Compound  Symmetry  Functional  Result
Sr5Ru2O9  I4/mmm  DFT (r2SCAN)  unit-cell volume (Z = 2) 457.3 Å³; volume per atom 14.29 Å³
TiNbO4  Cmmm  DFT (PBEsol)  unit-cell volume (Z = 2) 132.1 Å³
Sn2Pb2CGe3  R3m  DFT (r2SCAN)  unit-cell volume (hexagonal axes, Z = 3) 649.5 Å³
cubic ScPb2TaO6  Fm-3m  DFT (PBE)  unit-cell volume 550.4 Å³; number of formula units Z 4
LiF  -  rSCAN  unit-cell volume (8 atoms) 62.28 Å³
CoNiAl2  P4/mmm  EAM (force field)  unit-cell volume (4 atoms) 52.75 Å³; volume per atom 13.19 Å³
Tm2InTe  P4/mmm  r2SCAN+rVV10  unit-cell volume (Z = 1) 103.1 Å³
BaHfAs2  R-3m  DFT (r2SCAN)  unit-cell volume (hexagonal axes, 12 atoms) 319.4 Å³